Measured properties

Measurements on LaNi5H6.3 yield a Sommerfeld coefficient of 40 mJ/(mol K²).
By experiment, one obtains for In a Sommerfeld coefficient of 1.8 mJ/(mol K²).
By experiment, one obtains for ZrZn2 (cubic Laves phase (MgCu2 type), zero field) a Sommerfeld coefficient of 38 mJ/(mol K²).
By experiment, one obtains for Th a Sommerfeld coefficient of 4.3 mJ/(mol K²).
Measurements on Cu (approximate) yield a Sommerfeld coefficient of 0.7 mJ/(mol K²).
Measurements on CeCoGe3 yield a Sommerfeld coefficient of 34 mJ/(mol K²).
Measurements on UPt3 (approximate, low temperature limit) yield a Sommerfeld coefficient of 420 mJ/(mol K²).
By experiment, one obtains for U (α) a Sommerfeld coefficient of 9.8 mJ/(mol K²).
Measurements on CeB6 (residual value below the Neel temperature) yield a Sommerfeld coefficient of 240 mJ/(mol K²).
By experiment, one obtains for CeNi5 (low-temperature value) a Sommerfeld coefficient of 40 mJ/(mol K²).
By experiment, one obtains for Fe (bcc) a Sommerfeld coefficient of 5 mJ/(mol K²).
Measurements on Li yield a Sommerfeld coefficient of 1.7 mJ/(mol K²).
By experiment, one obtains for Hf2Rh (Ti2Ni type, as-cast) a Sommerfeld coefficient of 8.2 mJ/(mol K²).
By experiment, one obtains for Ti0.95Mo0.05 (α'' martensite, quenched and deformed) a Sommerfeld coefficient of 4.9 mJ/(mol K²).
By experiment, one obtains for CePd0.9Ni0.1Al (value approached at low temperature) a Sommerfeld coefficient of 1100 mJ/(mol K²).
Measurements on V3Si (Pm-3n, A15) yield a Sommerfeld coefficient of 44 mJ/(mol K²).